{"compound": "tetragonal Ag1 Co3 Ti8", "space_group": "P4/mmm", "method": "r2SCAN", "unit cell volume (12 atoms) [Å³]": 181.1}
{"compound": "rhombohedral Cr3 S8 Sn1", "space_group": "R3̄m", "method": "r2SCAN", "unit cell volume (hexagonal axes) [Å³]": 716.8, "number of atoms in the cell": 36}